First-principles data

[rev-vdW-DF2] Sn3S4Te2 [P3m1, no. 156], +1% biaxial strain in the (0001) plane: mean density of states in a window of roughly ±0.2 eV centred on E_F = 0.335 states/eV per atom, E(ε) − E(0) = 1.513 meV per atom, avg. in-plane stress (+ = tension) = 1.013 GPa